Simulation summary

HgAg2SiTe2S2 [C2, monoclinic] was studied in r2SCAN, where its magnetic moment per formula unit equals 0.00 μB.
Within PBE, OsMnAs [P-62m, hexagonal] is found to have a magnetic moment per formula unit of 0.00 μB.
IrEuGe3 [I4mm, tetragonal] was studied in RPBE (remark: in its own antiferromagnetic order), where its magnetic moment per formula unit equals 0.00 μB.
VBiSe2Te2 [P2/m, monoclinic] was studied in r2SCAN, where its magnetic moment per formula unit equals 0.00 μB.
Within r2SCAN+U, V2Cr2O7 [P-1, triclinic] is found to have a magnetic moment per formula unit of 8.00 μB.
Within HSE06, NbAl2LaSr2O9 [P-3m1, trigonal] is found to have a magnetic moment per formula unit of 0.00 μB.
Within r2SCAN, CrCoP2 [Pmc21, orthorhombic] (remark: other calculations of this phase find no net moment) is found to have a magnetic moment per formula unit of 1.16 μB.
Nb5CrMn4 [P4/mmm] was studied in HSEsol, where its magnetic moment per formula unit equals 0.97 μB.
AlBaSi [P-6m2, hexagonal] was studied in r2SCAN+rVV10, where its magnetic moment per formula unit equals 0.00 μB.
PaRbS3 [Pm-3m, cubic] was studied in r2SCAN, where its magnetic moment per formula unit equals 0.00 μB.
Zn3CuMg [P63/mmc, hexagonal] was studied in r2SCAN, where its magnetic moment per formula unit equals 0.00 μB.
Al7In8ScZn8O32 [Fmm2, orthorhombic] was studied in r2SCANh, where its magnetic moment per formula unit equals 0.00 μB.
cubic indium germanate was studied in HSE06, where its magnetic moment per formula unit equals 0.00 μB.
Within PBE, Ti4LiRbO8 [F-43m, cubic] (remark: another spin order may be lower) is found to have a magnetic moment per formula unit of 0.71 μB.
Within r2SCAN, Ti2Si [P-62m, hexagonal] is found to have a magnetic moment per formula unit of 0.00 μB.
Within r2SCAN+rVV10, NH4TlGe2Cl6 [P21] is found to have a magnetic moment per formula unit of 0.00 μB.